Calculated properties

r2SCAN run on Y3Ni8Al (R3m, no. 160) finished: real part of the dielectric function at 633 nm = -4.5, imaginary dielectric function ε_2(633 nm) = 20